DFT results

When Ca3CoRhO6 (R-3c) is measured, the ordered moment is 3.7 μB (for Co, along c, ordered trigonal prismatic Co site, neutron diffraction).
Task: estimate the HSE06 result for triclinic Ca₃CoRhO₆ [P1̄, triclinic].
Answer: largest sphere-integrated Co moment magnitude 2.68 μ_B and largest sphere-integrated Rh moment magnitude 0.54 μ_B

Task: estimate the derived from diffusion Monte Carlo on cohesion (with LDA's fixed nodes) and from the RPA on formation and cohesion (on r2SCAN's orbitals) result for Mg2Al2Se4S [P-3m1].
Answer: amount by which the random phase approximation underestimates the cohesive energy 0.26 eV per atom

Q: What does r2SCAN+SOC give for hexagonal Pt₂In [P6₃/mmc, hexagonal] (at 15 GPa)?
A: The V/N is 15.8 Å³/atom.

Task: estimate the r2SCAN with spin–orbit coupling result for hole-type charge carriers in hexagonal Ca₅P₃F [P6₃/mcm, hexagonal].
Answer: Seebeck coefficient S at T = 300 K and doping concentration 1e+18 cm⁻³ 309 μV K⁻¹, Seebeck coefficient S at T = 300 K and doping concentration 1e+19 cm⁻³ 134 μV K⁻¹ and Seebeck coefficient S at T = 300 K and doping concentration 1e+20 cm⁻³ 38 μV K⁻¹

Q: What does HSE06 with spin–orbit coupling give for conduction-band electrons in rhombohedral Ba₂NBr [R3̄m, rhombohedral]?
A: The Seebeck coefficient S at T = 600 K and doping concentration 1e+18 cm⁻³ is -618 μV K⁻¹, the Seebeck coefficient S at T = 600 K and doping concentration 1e+19 cm⁻³ is -421 μV K⁻¹, the Seebeck coefficient S at T = 600 K and doping concentration 1e+20 cm⁻³ is -229 μV K⁻¹ and the Seebeck coefficient S at T = 600 K and doping concentration 1e+21 cm⁻³ is -78 μV K⁻¹.

Task: estimate the PBEsol result for monoclinic Sr₅CaAg₄Zn₂ [C2/m, monoclinic].
Answer: V/N 27.5 Å³/atom

Q: What does r2SCAN+rVV10 give for chalcopyrite AISe [I4̄2d, tetragonal]?
A: The mean onsite force constant of the silver atoms is 49 N/m, the mean onsite force constant of the indium atoms is 137 N/m and the mean onsite force constant of the selenium atoms is 121 N/m.

Q: What does r2SCAN with HSE06 band edges give for a Si_N center in trigonal Ba₃P₆O₆N₈ [P3̄, trigonal] (6g (0.02, 0.33, 0.4))?
A: The spectral width of the emission at T = 300 K (h⁺ capture, initial q = -1) is 0.62 eV.

Task: estimate the r2SCAN with spin–orbit coupling result for trigonal Y₂ScN₃ [P3̄m1, trigonal] (remark: The undoped crystal's own electrons and holes change the coefficient by 10 μV/K or more up to 10¹⁹ per cm³ at 600 K and up to 10¹⁹ at 900 K, and the second set's often at heavier doping and lower temperature too. Those values, of which some even have their sign reversed, hang on the gap, and on giving electrons and holes the same relaxation time. r2SCAN usually makes a gap too narrow. HSE06 gives these bands a gap of 0.98 eV).
Answer: intrinsic thermopower at 300 K -367 μV K⁻¹, intrinsic thermopower at 600 K -198 μV K⁻¹ and intrinsic thermopower at 900 K -138 μV K⁻¹

Task: estimate the r²SCAN result for tetragonal Ag₂TlBSe₄ [I4̄, tetragonal].
Answer: lowest zone-centre optic mode frequency (negative when imaginary) 15.92 cm-1

Q: What does r2SCAN+U give for orthorhombic Ra₄Cu₂Sc₂O₉ [Fmmm, orthorhombic]?
A: The energy above the ground-state hull is 0.0 meV/atom, the crystallographic density Dx is 7.39 g/cm3 and the SOC-corrected formation energy is -2.671 eV per atom.

Task: estimate the r²SCAN result for a film of largely disordered CaMg on HfO₂, with 4.5 interfacial O atoms per nm² (remark: a learned potential made the glass; this method failed its lab check).
Answer: effective work function of the metal on the dielectric 3.327 eV